| Formula | Space group | Functional | Result |
|---|---|---|---|
| TiNbN2 | R-3m, #166 | r2SCAN meta-GGA | unit cell volume (hexagonal axes, 12 atoms) 121.2 Å³; volume per atom 10.10 Å³ |
| NaCuNpBr6 | P-31c, #163 | r2SCAN+U+rVV10 | unit cell volume 525.6 Å³; number of formula units Z 2 |
| Ba4SiGeS4Se4 | Pm, #6 | PET-OMat-S (machine-learned potential) | unit cell volume 423.3 Å³; number of formula units Z 1 |
| CdAl4As4S | R3m, #160 | DFT (PBEsol) | unit cell volume (hexagonal axes, Z = 3) 696.1 Å³ |
| Y2CuTe4 | Fd-3m, #227 | r2SCAN+rVV10 | unit cell volume 1777 Å³; number of atoms in the cell 56; volume per atom 31.74 Å³ |
| RbTaOI3Br | P1, #1 | HSE06+D3(BJ) | unit cell volume 214.9 Å³; number of formula units Z 1 |
| MgAg4Al3 | Im-3m, #229 | r2SCAN meta-GGA | unit cell volume (Z = 2) 262.9 Å³ |
| rutile NbO2 | P42/mnm | revPBE | unit cell volume (6 atoms) 72.85 Å³ |
| Sc2AuAl | P4/mmm, #123 | r2SCAN meta-GGA | unit cell volume 78.12 Å³; number of formula units Z 1 |
| Ni5In3 | Cmmm, #65 | r2SCAN meta-GGA | unit cell volume (16 atoms) 222.6 Å³ |
| Rb3LuBr6 | R-3c, #167 | DFT (PBE) | unit cell volume (hexagonal axes, Z = 6) 2502 Å³; volume per atom 41.70 Å³ |
| RuCu3Al3 | R3m, #160 | r2SCAN meta-GGA | unit cell volume (hexagonal axes, Z = 3) 282.7 Å³ |
| Pb3SSe2 | Immm | DFT (PBEsol) | unit cell volume 329.9 Å³; number of atoms in the cell 12 |
| Sc4Hf4C6Bi | P2/m | r2SCAN meta-GGA | unit cell volume 240.5 Å³; number of atoms in the cell 15 |
| Mg4S2SeTe | I-42m, #121 | vdW-DF3-opt2 | unit cell volume 417.0 Å³; number of formula units Z 2; volume per atom 26.06 Å³ |
| AgYTe2 | R3m | vdW-DF2 | unit cell volume (hexagonal axes, 12 atoms) 481.5 Å³ |
| Ta6TeS3 | Amm2, #38 | rVV10 | unit cell volume 397.7 Å³; number of formula units Z 2 |
| Mg3CdZn2O6 | P3m1, #156 | MACE-MPA-0 (machine-learned potential) | unit cell volume 155.4 Å³; number of atoms in the cell 12; volume per atom 12.95 Å³ |
| BaAu3In3 | Pmmn, #59 | r2SCAN meta-GGA | unit cell volume 339.6 Å³; number of formula units Z 2 |
| Li4NBr | R-3m, #166 | DFT (PBEsol) | unit cell volume (hexagonal axes) 241.3 Å³; number of formula units Z 3 |
| CaInBi2 | C2/m, #12 | vdW-DF-cx | unit cell volume (8 atoms) 234.8 Å³; volume per atom 29.35 Å³ |
| LiBeSb | P4/nmm, #129 | PET-OMAD-S (machine-learned potential) | unit cell volume 104.6 Å³; number of atoms in the cell 6 |
| W3SeS5 | Cmc2_1, #36 | HSE06+D3 | unit cell volume 616.7 Å³; number of formula units Z 4 |
| TaNb3P8 | P1, #1 | r2SCAN meta-GGA | unit cell volume 192.2 Å³; number of formula units Z 1 |